{"formula": "NbCoPb", "sg": "F-43m", "xc": "GGA-PBEsol", "cell volume (Z = 4) [Å³]": 214.0, "volume per atom [Å³]": 17.83}
{"formula": "Ga4As3Bi", "sg": "No. 215", "xc": "LAK", "cell volume [Å³]": 211.0, "number of atoms in the cell": 8}
{"formula": "Ni12H", "sg": "No. 164", "xc": "r²SCAN", "cell volume [Å³]": 128.4, "number of formula units Z": 1, "volume per atom [Å³]": 9.880}
{"formula": "Sc2Se2S", "sg": "Immm", "xc": "r2SCAN+rVV10", "cell volume (10 atoms) [Å³]": 228.1}